Simulation summary

## AuAg2In (P3m1)
r²SCAN results
unit cell volume: 75.26 Å³
number of formula units Z: 1
volume per atom: 18.81 Å³

## Cu2SiO3 (Cmc2_1)
GGA-PBEsol results
remark: doubtful: it relaxed to a cell whose proportions differ from the given one's by over 8%
unit cell volume: 282.3 Å³
number of formula units Z: 4

## Th2GeSi (Cm)
r²SCAN results
unit cell volume: 202.4 Å³
number of formula units Z: 2
volume per atom: 25.30 Å³

## Pd3Mg2In (P-3m1)
OFR2 results
unit cell volume: 96.18 Å³
number of atoms in the cell: 6

## CaC2S2O6F6 (R-3)
r2SCAN+rVV10 results
unit cell volume (hexagonal axes): 740.5 Å³
number of atoms in the cell: 51

## Cu2HgSiSeS3 (Cm)
PET-MAD-S 1.6 (machine-learned potential) results
unit cell volume: 320.0 Å³
number of atoms in the cell: 16

## K4CdP2 (R-3m)
GGA-PBEsol results
unit cell volume (hexagonal axes, 21 atoms): 737.4 Å³

## ZrNb3C4 (R-3m)
vdW-DF results
unit cell volume (hexagonal axes): 288.6 Å³
number of formula units Z: 3

## zircon ScVO4
LDA results
unit cell volume (Z = 4): 272.8 Å³

## Ra2MnReO6 (P-6m2)
r²SCAN results
unit cell volume: 277.4 Å³
number of atoms in the cell: 20

## Gd3GaO (Pm-3m)
r2SCAN+rVV10 results
unit cell volume: 106.1 Å³
number of formula units Z: 1

## Rh2Ge (P-62m)
GGA-PBEsol results
unit cell volume (Z = 3): 127.2 Å³

## Pd2I3Cl (Pc)
rev-vdW-DF2 results
unit cell volume (12 atoms): 354.1 Å³

## Na2VO3 (Cmc2_1)
r2SCAN+U results
unit cell volume: 330.0 Å³
number of formula units Z: 4
volume per atom: 13.75 Å³

## Ta3AsS6 (P6_322)
r2SCAN+rVV10 results
unit cell volume: 372.4 Å³
number of formula units Z: 2

## K2HgSiS3Se (Cm)
MACE-MPA-0 (machine-learned potential) results
unit cell volume (16 atoms): 447.9 Å³